DFT results

crystal, space group, functional, remark, heat of formation [eV per atom]
Hf3ZrTi2N4, "Cm, #8", PBEsol, -, -1.67
Ti2RuPd, P4/mmm, r2SCAN, -, -0.64
Ag6Zn2In, "C2/c, #15", r2SCAN, -, 0.00
Ca2LaIrO6, "P21/c, #14", r2SCAN, -, -2.50
Co3Ga, "P63/mmc, #194", r2SCAN, -, -0.01
KNaCe2Se4, "P2/m, #10", r2SCAN+rVV10, -, -1.97
BeZnCd2SeTe3, Amm2, PBEsol, -, -0.40
Fe2Rh3Si, "P-3m1, #164", r2SCAN, -, -0.44
Na3GdCl6, "R3, #146", r2SCAN+rVV10, -, -2.35
Cd3SnPbSe5, "R3m, #160", r2SCAN, -, -0.60
Y2ZrN3, "C2/m, #12", r2SCAN, -, -1.97
Ag2HgGeSe4, "I-42m, #121", r2SCAN+rVV10, -, -0.22
KNa2AuO2, "Pnnm, #58", r2SCAN, -, -1.21
Cu2HgSnTe4, "I-42m, #121", HSE06, doubtful: it includes the strain energy of another functional's geometry, -0.27
CsRbOsO4, "I-4, #82", PBEsol, -, -1.40
C20H10I8O4, "P-1, #2", r2SCAN+D3(BJ), doubtful: it includes the strain energy of another functional's geometry, -0.11